Q: What does the study of a defect (r2SCAN+rVV10, against HSE06's band edges) give for P at the S position in AgCuGaBS$_{4}$ (space group Pc, monoclinic)?
A: The peak energy of the acceptor's emission is 1.77 eV and the defect's formation energy in mid-gap, under the growth that favours it is 1.00 eV.